First-principles data

Formula; Space group; Method; Result
β-zirconium nitride iodide; -; r2SCAN+rVV10; "4d-projected electron count per Zr site in the occupied bands 2.1; DOS-weighted average of E − E_VBM over occupied Zr 4d states -3.63 eV; 2p-projected electron count per N site in the occupied bands 4.1; DOS-weighted average of E − E_VBM over occupied N 2p states -3.35 eV; 5p-projected electron count per I site in the occupied bands 5.2; DOS-weighted average of E − E_VBM over occupied I 5p states -2.56 eV"
Ca₃Cu₄Si₂; Cmmm; DFT (PBEsol); "crystallographic density D_x 4.12 g/cm³; energy relative to the most stable decomposition products 104 meV atom⁻¹; N(E_F) 0.48 per eV per atom"
Ba/Ga₂AsSb(001) interface; -; r2SCAN meta-GGA; energy per unit interface area -1.84 J/m2
La₃Ni; P2₁/m; r2SCAN meta-GGA; "saturation magnetization 0.030 T; P(E_F) 12 %"